1. As₂Pd₈Sn (C2/m, monoclinic): r2SCAN meta-GGA density of states at the Fermi level 0.38 per eV per atom